Computed values

Calculations on trigonal NaInGa2Br8 (P-3, trigonal) with r2SCAN+rVV10 yield an electron DOS effective mass of 0.67 mₑ, an effective density of states in the conduction band at 300 K of 1.4e+19 per cm³, an energy of the next conduction band above the lowest one of 0.31 eV, an effective hole mass of 3.8 mₑ, a valence-band density-of-states effective mass of 11 mₑ and an effective density of states at the valence band edge at 300 K of 8.6e+20 per cm³.
Calculations on the (10-10) surface of rhombohedral YNi4GaAl2 (R-3m, rhombohedral) (3.5 Å thick film) with DFT-PBEsol yield a density of electronic states g(E) within roughly 0.2 eV on either side of the Fermi level of 0.719 states/eV per atom.
Calculations on tetragonal ZrPd14In (P4/mmm, tetragonal) with DFT-r2SCAN yield a volume per atom of 15.5 Å3/atom.
Calculations on monoclinic Au2TeCl6 (C2/m, monoclinic) with G0W0@r2SCAN (with r2SCAN's spin-orbit coupling added) yield a theoretical direct QP gap (G₀W₀+SOC) of 3.25 eV and a theoretical energy of the minimum direct gap above Eg in G₀W₀ with SO coupling of 0.08 eV.
As measured, Ba2SnS4 (Pna21) has a density of 4.18 g/cm³ (orthorhombic, X-ray diffraction). With r2SCAN+rVV10, we obtain for orthorhombic Ba2SnS4 (Pna21, orthorhombic) an energy above the convex hull of 14 meV atom⁻¹, an atomisation energy per atom of 4.58 eV atom⁻¹, a crystallographic density Dx of 4.17 g/cm³ and a ΔHf (incl. SOC) of -1.691 eV atom⁻¹.
With r2SCAN+rVV10, we obtain for Fm-3m Na2S(111) on P-3m1 Ag2BaS2(0001) a work of separation W_sep of 0.89 J/m^2, a shortest interfacial contact distance of 2.66 Å and a dipole-induced potential shift at the interface of -2.36 eV.
Calculations on hexagonal Ba5In3Ga2Sn (P-6m2, hexagonal) with DFT-r2SCAN yield a modulus of elasticity in shear of 18.9 GPa, a Young's modulus (Y) of 47.1 GPa, a transverse contraction ratio of 0.25, a crystallographic density Dx of 5.67 g/cm³, an incompressibility K of 31.1 GPa and an A^U of 0.12.
Calculations on trigonal RbCdInCl6 (P312, trigonal) with DFT-PBEsol yield a bulk elastic modulus of 17 GPa.
With DFT-r2SCAN, we obtain for Ge3Si2O(PO4)6 (P-31c) (at 300 K) a median heat-carrier MFP of 22 nm, a median group speed of heat-conducting phonon modes of 3.6 km/s and a median relaxation time of heat-carrying phonons of 7.4 ps.
With DFT-r2SCAN, we obtain for orthorhombic SmIrIn2 (Cmcm, orthorhombic) a bare Drude plasma energy of 4.08 eV, a lowest bare plasma energy over all polarisations of 3.67 eV, a lowest plasmon energy of 12.64 eV, an αs (opaque sample) of 45 %, a daylight transmittance of a 10 nm film of 24 % and a hyperbolic bandwidth of 0.00 eV.
Calculations on the (0001) surface of hexagonal HfCuGa (P63/mmc, hexagonal) (terminated by Hf over CuGa and, on the other side, terminated by CuGa over Hf) with DFT-r2SCAN yield an average surface formation energy of 1.93 J/m^2 and a tensile surface stress averaged over both faces and all in-plane directions of 0.5 N/m.
Calculations on In0.83Sn0.17Ox glass with r2SCAN+rVV10 (remark: a learned potential made the glass) yield a mass density ρm of 6.87 g/cm³.
With DFT-r2SCAN, we obtain for Y5Si3C (P63/mcm) a middle principal plasma frequency normalised by the highest of 0.39, a solar absorptivity of a planar surface of 53 %, a T_vis (daylight, 200 nm thick film) of 0.00 %, a −Re(ε)/Im(ε) at a wavelength of 555 nm of 0.00, a reflectance (555 nm) of 47 % and a difference in %R between polarizations (λ = 555 nm) of 8 points.
With r2SCAN+rVV10, we obtain for Mo(110) on Nb2C(0001) (anti-CdI2 structure) a work of separation W_sep of 5.32 J/m^2, a work of adhesion (lesser of the work of separation and twice the metal surface energy) of 5.32 J/m^2, a contact angle θ of 55 deg and an interfacial separation of 2.41 Å.
Calculations on monoclinic Ga2TeSeS (Cc, monoclinic) with r2SCAN+rVV10 yield a size of the S NMR quadrupolar coupling CQ of 23.5 MHz and a frequency of the uppermost S NQR line of 12.5 MHz.
Calculations on CoSn2V3(PO4)6 (P1) with r2SCAN+U yield a valence band edge splitting ΔEv between spin channels of 0.29 eV and a spin splitting between the conduction band edges of 0.83 eV.
With DFT-r2SCAN, we obtain for Y5In2Si2 (Cmce) a reflectivity at 450 nm of 43 %, a reflectivity at 550 nm of 47 %, a reflectivity at 633 nm of 50 % and a reflectivity at 650 nm of 50 %.
Calculations on orthorhombic Pb2Sn2SSe3 (Pmm2, orthorhombic) with MACE-MPA-0 (machine-learned potential) yield a wavenumber of the lowest-lying optical phonon at the Brillouin zone centre (negative if imaginary) of -106.2 cm^-1.
With DFT-r2SCAN, we obtain for CuP4N7 (Pmn21) a Vzz(Cu) of 11.5 ×10²¹ V/m², an EFG asymmetry parameter η at the Cu site of 0.04, a size of the Cu NMR quadrupolar coupling CQ of 61.4 MHz and a frequency of the uppermost Cu NQR line of 30.7 MHz.
Calculations on the point defect V_Li in monoclinic Li4Ca2MgSi2N6 (C2/m, monoclinic) (in the growth limit that most favours this defect) with r2SCAN with HSE06 band edges (remark: further charges may be stable) yield a midgap formation energy of 0.48 eV.
Calculations on orthorhombic Fe3Ni2 (Immm, orthorhombic) with DFT-r2SCAN yield a Vzz(Ni) of -2.96 ×10²¹ V/m², an EFG asymmetry parameter η at the Ni site of 0.58, a size of the Ni NMR quadrupolar coupling CQ of 11.6 MHz and a frequency of the uppermost Ni NQR line of 6.10 MHz.
With DFT-r2SCAN, we obtain for SrSnS3 (Pnma) a pressure coefficient of the highest-frequency mode of 4.7 cm-1/GPa, a mode Grüneisen parameter γ of the highest optical phonon of 0.76, a minimum mode Grüneisen parameter γ_min (ω ≥ 50 cm-1) of 0.34 and a bulk modulus of 55 GPa.
With DFT-r2SCAN, we obtain for the 121Sb Mössbauer parameters of tetragonal NiSb2O4 (P42/mbc, tetragonal) a Sb isomer shift relative to InSb of -2.68 mm/s, a Sb Mössbauer quadrupole coupling constant e²qQ of 16.76 mm/s, a Vzz(Sb) of -38.2 ×10²¹ V/m² and an EFG asymmetry parameter η at the Sb site of 0.14.
Calculations on the GaSb0.875As0.125–Al0.25Ga0.75As0.25Sb0.75 heterointerface on AlAs0.25Sb0.75(110) with HSE06+SOC yield a conduction band lineup (Al0.25Ga0.75As0.25Sb0.75 measured from GaSb0.875As0.125) of 0.0449 eV, a valence band lineup (GaSb0.875As0.125 measured from Al0.25Ga0.75As0.25Sb0.75) of 0.171 eV, a theoretical band gap of GaSb0.875As0.125 of 0.578 eV and a theoretical band gap of Al0.25Ga0.75As0.25Sb0.75 of 0.794 eV.
Calculations on orthorhombic Ba5Ru2O10 (C2221, orthorhombic) (for T = 300 K) with DFT-r2SCAN yield a 3rd-order/2nd-order force ratio in percent for thermal displacements with classical statistics of 18, a percentage contribution of four-phonon processes to the scattering of heat-carrying phonons of 10 and a wave-like tunneling share of κL in percent of 31.
Calculations on hexagonal LiZnSb (P63mc) (at 300 K) with DFT-r2SCAN yield a phonon frequency at which cumulative κ_lat reaches 50% of the total of 47 cm^-1 and a phonon frequency at which cumulative κ_lat reaches 90% of the total of 102 cm^-1.
Calculations on hexagonal AgCuGa2O4 (P-6m2, hexagonal) (for T = 600 K) with DFT-r2SCAN yield a median heat-carrier MFP of 24 nm, a median group speed of heat-conducting phonon modes of 3.6 km/s and a median relaxation time of heat-carrying phonons of 6.7 ps.
Calculations on Tl2FeCrF6 (I4/mmm) with DFT-HSE06 yield a theoretical electronic band gap of 2.72 eV.
Calculations on Ba3Te2O7 (C2/c) with PBE0 yield a magnetic moment of 0.00 μB per atom.
Calculations on rhombohedral TeSeO6 (R-3, rhombohedral) (uniaxial [0001] strain of +2.4%) with DFT-r2SCAN yield a wavenumber of the lowest-lying optical phonon at the Brillouin zone centre (negative if imaginary) of 226.0 cm^-1, an average high-frequency dielectric constant of 5.514 and a n_avg (long-wavelength limit, mean over directions) of 2.348.
Calculations on Y4GaSe3 (Cmmm) with DFT-r2SCAN yield a mean energy of the filled selenium 4p states measured from the Fermi level of -4.80 eV.
With DFT-r2SCAN, we obtain for hexagonal RbSnIO6 (P6322, hexagonal) (for T = 300 K) a κ-weighted median phonon group velocity for transport along the most conductive direction of 2.2 km/s and a median relaxation time of heat-carrying phonons along the highest-κ direction of 10 ps.